Simulation summary

Within r²SCAN, monoclinic AuSrBa$_4$ (P2$_1$/m) is found to have an electric field gradient V$_{zz}$ at Sr of 1.53 ×10²¹ V/m², a Sr-site field-gradient asymmetry parameter of 0.89, a Sr quadrupolar coupling constant C$_Q$ (absolute value) of 11.3 MHz and a highest-frequency Sr NQR line of 1.76 MHz.

rhombohedral RhPt$_3$Se$_8$ (R$\bar{3}$m) was studied in r2SCAN+rVV10, where its electric field gradient V$_{zz}$ at Rh equals 4.47 ×10²¹ V/m² and its Rh-site field-gradient asymmetry parameter equals 0.00.

Within r²SCAN, trigonal Sn$_2$AgNi (P$\bar{3}$m1) is found to have an electric field gradient V$_{zz}$ at Ni of -1.32 ×10²¹ V/m², a Ni-site field-gradient asymmetry parameter of 0.00, a Ni quadrupolar coupling constant C$_Q$ (absolute value) of 5.16 MHz, a highest-frequency Ni NQR line of 2.58 MHz, an electric field gradient V$_{zz}$ at Ag of -9.95 ×10²¹ V/m² and an Ag-site field-gradient asymmetry parameter of 0.00.

Within r²SCAN, tetragonal AuRh$_2$Si (P4/mmm) is found to have an electric field gradient V$_{zz}$ at Rh of 0.51 ×10²¹ V/m², a Rh-site field-gradient asymmetry parameter of 0.00 and a Si-site field-gradient asymmetry parameter of 0.00.

tetragonal HfMg (P4/nmm) was studied in r²SCAN, where its electric field gradient V$_{zz}$ at Mg equals -1.10 ×10²¹ V/m², its Mg-site field-gradient asymmetry parameter equals 0.00, its Mg quadrupolar coupling constant C$_Q$ (absolute value) equals 5.30 MHz, its highest-frequency Mg NQR line equals 1.59 MHz, its electric field gradient V$_{zz}$ at Hf equals -2.55 ×10²¹ V/m² and its Hf-site field-gradient asymmetry parameter equals 0.00.

Within r²SCAN, TiTaNi6 (P-6m2) is found to have an electric field gradient V$_{zz}$ at Ti of -2.05 ×10²¹ V/m², a Ti-site field-gradient asymmetry parameter of 0.00, a Ti quadrupolar coupling constant C$_Q$ (absolute value) of 12.3 MHz, a highest-frequency Ti NQR line of 2.63 MHz, an electric field gradient V$_{zz}$ at Ta of -11.9 ×10²¹ V/m² and a Ta-site field-gradient asymmetry parameter of 0.00.

Within r²SCAN, Na2Lu(CO3)2F (C2/c) is found to have an electric field gradient V$_{zz}$ at Lu of 5.85 ×10²¹ V/m², a Lu-site field-gradient asymmetry parameter of 0.90, a Lu quadrupolar coupling constant C$_Q$ (absolute value) of 493 MHz, a highest-frequency Lu NQR line of 96.6 MHz, an electric field gradient V$_{zz}$ at F of -3.88 ×10²¹ V/m² and a F-site field-gradient asymmetry parameter of 0.31.

orthorhombic BiIn$_6$La (Cmmm) was studied in r²SCAN, where its electric field gradient V$_{zz}$ at La equals 4.03 ×10²¹ V/m², its La-site field-gradient asymmetry parameter equals 0.62, its La quadrupolar coupling constant C$_Q$ (absolute value) equals 20.0 MHz, its highest-frequency La NQR line equals 4.12 MHz, its electric field gradient V$_{zz}$ at Bi equals 35.3 ×10²¹ V/m² and its Bi-site field-gradient asymmetry parameter equals 0.86.

Within r²SCAN, HfNi2ZnAl4 (I4/mmm) is found to have an electric field gradient V$_{zz}$ at Hf of -0.35 ×10²¹ V/m², a Hf-site field-gradient asymmetry parameter of 0.00, a Hf quadrupolar coupling constant C$_Q$ (absolute value) of 28.4 MHz, a highest-frequency Hf NQR line of 6.08 MHz, an electric field gradient V$_{zz}$ at Ni of -1.73 ×10²¹ V/m² and a Ni-site field-gradient asymmetry parameter of 0.00.

Within r2SCAN+rVV10, tetragonal YbCs$_2$BrCl$_3$ (I4mm) is found to have an electric field gradient V$_{zz}$ at Br of 3.41 ×10²¹ V/m², a Br-site field-gradient asymmetry parameter of 0.00, a Br quadrupolar coupling constant C$_Q$ (absolute value) of 25.4 MHz and a highest-frequency Br NQR line of 12.7 MHz.

Within r²SCAN, orthorhombic SnRuPr (Pnma) is found to have an electric field gradient V$_{zz}$ at Ru of 7.30 ×10²¹ V/m², a Ru-site field-gradient asymmetry parameter of 0.31, a Ru quadrupolar coupling constant C$_Q$ (absolute value) of 81.2 MHz, a highest-frequency Ru NQR line of 23.9 MHz, an electric field gradient V$_{zz}$ at Sn of 10.4 ×10²¹ V/m² and a Sn-site field-gradient asymmetry parameter of 0.70.

tetragonal InTi$_5$Sb$_2$ (I4/mcm) was studied in r²SCAN, where its electric field gradient V$_{zz}$ at In equals 3.97 ×10²¹ V/m², its In-site field-gradient asymmetry parameter equals 0.00, its In quadrupolar coupling constant C$_Q$ (absolute value) equals 74.1 MHz, its highest-frequency In NQR line equals 12.4 MHz, its electric field gradient V$_{zz}$ at Sb equals 13.0 ×10²¹ V/m² and its Sb-site field-gradient asymmetry parameter equals 0.55.

Within r2SCAN+rVV10, tetragonal Tl$_2$NaPS$_4$ (I$\bar{4}$2m) is found to have an electric field gradient V$_{zz}$ at P of 0.24 ×10²¹ V/m², a P-site field-gradient asymmetry parameter of 0.00, an electric field gradient V$_{zz}$ at S of 17.7 ×10²¹ V/m², a S-site field-gradient asymmetry parameter of 0.14, a S quadrupolar coupling constant C$_Q$ (absolute value) of 29.7 MHz and a highest-frequency S NQR line of 14.9 MHz.

Within r²SCAN, Ba2Mg15Zn2 (R-3m) is found to have an electric field gradient V$_{zz}$ at Ba of -0.37 ×10²¹ V/m², a Ba-site field-gradient asymmetry parameter of 0.00, a Ba quadrupolar coupling constant C$_Q$ (absolute value) of 2.12 MHz, a highest-frequency Ba NQR line of 1.06 MHz, an electric field gradient V$_{zz}$ at Zn of -1.45 ×10²¹ V/m² and a Zn-site field-gradient asymmetry parameter of 0.00.

Within r²SCAN, hexagonal Zn$_3$Cu$_2$Zr (P6$_3$/mmc) is found to have an electric field gradient V$_{zz}$ at Zr of -5.25 ×10²¹ V/m², a Zr-site field-gradient asymmetry parameter of 0.00, a Zr quadrupolar coupling constant C$_Q$ (absolute value) of 22.3 MHz, a highest-frequency Zr NQR line of 6.70 MHz, an electric field gradient V$_{zz}$ at Cu of -0.18 ×10²¹ V/m² and a Cu-site field-gradient asymmetry parameter of 0.00.

Y2CuSn (P21/m) was studied in r²SCAN, where its electric field gradient V$_{zz}$ at Cu equals 6.60 ×10²¹ V/m², its Cu-site field-gradient asymmetry parameter equals 0.28, its Cu quadrupolar coupling constant C$_Q$ (absolute value) equals 35.1 MHz, its highest-frequency Cu NQR line equals 17.8 MHz, its electric field gradient V$_{zz}$ at Sn equals -2.63 ×10²¹ V/m² and its Sn-site field-gradient asymmetry parameter equals 0.44.

Within r²SCAN, Ta3MnFe8 (R3m) is found to have an electric field gradient V$_{zz}$ at Mn of 0.22 ×10²¹ V/m², a Mn-site field-gradient asymmetry parameter of 0.00, a Mn quadrupolar coupling constant C$_Q$ (absolute value) of 1.74 MHz and a highest-frequency Mn NQR line of 0.522 MHz.

BaHgGa₂Cl₈ (R3̄, #148) was studied in r2SCAN+rVV10, where its electric field gradient V$_{zz}$ at Ba equals 1.30 ×10²¹ V/m², its Ba-site field-gradient asymmetry parameter equals 0.00, its Ba quadrupolar coupling constant C$_Q$ (absolute value) equals 7.42 MHz, its highest-frequency Ba NQR line equals 3.71 MHz, its electric field gradient V$_{zz}$ at Ga equals -5.76 ×10²¹ V/m² and its Ga-site field-gradient asymmetry parameter equals 0.00.

Within r²SCAN, monoclinic SnNbTa$_3$ (C2/c) is found to have an electric field gradient V$_{zz}$ at Nb of -1.20 ×10²¹ V/m², a Nb-site field-gradient asymmetry parameter of 0.20, a Nb quadrupolar coupling constant C$_Q$ (absolute value) of 9.32 MHz and a highest-frequency Nb NQR line of 1.55 MHz.

Within r2SCAN+rVV10, triclinic C$_{11}$H$_5$F$_4$NO (P$\bar{1}$) is found to have an electric field gradient V$_{zz}$ at O of -13.6 ×10²¹ V/m², an O-site field-gradient asymmetry parameter of 0.52, an O quadrupolar coupling constant C$_Q$ (absolute value) of 8.42 MHz, a highest-frequency O NQR line of 2.41 MHz, an electric field gradient V$_{zz}$ at N of -5.98 ×10²¹ V/m² and a N-site field-gradient asymmetry parameter of 0.33.

Y4ZnTe3 (Cmmm) was studied in r2SCAN+rVV10, where its electric field gradient V$_{zz}$ at Zn equals 4.70 ×10²¹ V/m², its Zn-site field-gradient asymmetry parameter equals 0.04, its Zn quadrupolar coupling constant C$_Q$ (absolute value) equals 13.9 MHz and its highest-frequency Zn NQR line equals 4.16 MHz.

Within r²SCAN, hexagonal Sn$_2$Cu$_4$Zr$_3$ (P$\bar{6}$2m) is found to have an electric field gradient V$_{zz}$ at Zr of -3.34 ×10²¹ V/m², a Zr-site field-gradient asymmetry parameter of 0.02, a Zr quadrupolar coupling constant C$_Q$ (absolute value) of 14.2 MHz, a highest-frequency Zr NQR line of 4.26 MHz, an electric field gradient V$_{zz}$ at Sn of -8.74 ×10²¹ V/m² and a Sn-site field-gradient asymmetry parameter of 0.00.

rhombohedral GaZn$_2$Pd$_4$Ca (R$\bar{3}$m) was studied in r²SCAN, where its electric field gradient V$_{zz}$ at Ca equals -2.53 ×10²¹ V/m², its Ca-site field-gradient asymmetry parameter equals 0.00, its Ca quadrupolar coupling constant C$_Q$ (absolute value) equals 2.50 MHz, its highest-frequency Ca NQR line equals 0.536 MHz, its electric field gradient V$_{zz}$ at Zn equals 4.85 ×10²¹ V/m² and its Zn-site field-gradient asymmetry parameter equals 0.00.

Within r²SCAN, tetragonal Ga$_4$Mg$_4$Ba$_5$ (I4/m) is found to have an electric field gradient V$_{zz}$ at Mg of 1.05 ×10²¹ V/m², a Mg-site field-gradient asymmetry parameter of 0.21, a Mg quadrupolar coupling constant C$_Q$ (absolute value) of 5.03 MHz, a highest-frequency Mg NQR line of 1.50 MHz, an electric field gradient V$_{zz}$ at Ga of 3.37 ×10²¹ V/m² and a Ga-site field-gradient asymmetry parameter of 0.25.